DFT results

crystal, symmetry, functional, remark, result
LaIr2P2, P4/nmm, r2SCAN, -, volume of the conventional unit cell 170.1 Å³; number of atoms in the cell 10; volume per atom 17.01 Å³
In3Ga5N8, Pm, PBEsol, -, volume of the conventional unit cell 204.6 Å³; number of formula units Z 1
PdCu7, Fm-3m, r²SCAN+rVV10, -, volume of the conventional unit cell (Z = 4) 377.4 Å³
CoWP2, P63/mmc, HSE06, -, volume of the conventional unit cell (8 atoms) 102.9 Å³; volume per atom 12.86 Å³
CaCd3F8, Pm-3m, LDA, -, volume of the conventional unit cell (12 atoms) 148.1 Å³
Cu2ZnTiTe4, Aem2, r2SCAN, -, volume of the conventional unit cell 882.9 Å³; number of formula units Z 4
Ni3AgInBi, P-6m2, r2SCAN, -, volume of the conventional unit cell (Z = 1) 97.27 Å³
Ca2AuN, Cmcm, PET-OMat-S (machine-learned potential), -, volume of the conventional unit cell 323.1 Å³; number of atoms in the cell 16
Cd5STe4, R3m, Stillinger-Weber (force field), -, volume of the conventional unit cell (hexagonal axes) 959.9 Å³; number of atoms in the cell 30
FeAs3O9, Cc, r²SCAN+U, -, volume of the conventional unit cell 715.5 Å³; number of atoms in the cell 52; volume per atom 13.76 Å³
Ti3SnO8, P2, r2SCAN, -, volume of the conventional unit cell (Z = 1) 127.8 Å³
InGa6Sb7, R3m, PBEsol, -, volume of the conventional unit cell (hexagonal axes) 1234 Å³; number of formula units Z 3
LiSbSe2, P4/nmm, MACE-MPA-0+D3(BJ) (machine-learned potential), -, volume of the conventional unit cell 187.7 Å³; number of atoms in the cell 8; volume per atom 23.46 Å³
titanium tetrachloride, P21/c, BLYP, it relaxed far from the starting structure, volume of the conventional unit cell (Z = 4) 3524 Å³
Cs4BeAs2, R-3m, LAK, -, volume of the conventional unit cell (hexagonal axes) 932.7 Å³; number of atoms in the cell 21
TiNbO4, P-4m2, PET-OMat-S (machine-learned potential), -, volume of the conventional unit cell (6 atoms) 63.33 Å³